1. orthorhombic TiW4Mn5 (Cmmm, orthorhombic), double counting: fixed, bands: r2scan, kelvin: 600: r2SCAN+DMFT at 600 K with a fixed double counting relative DMFT spectral weight of the magnetic ions at the poorer gap edge (taken as 0 for no gap or a gap set by a wide band) 0.00 %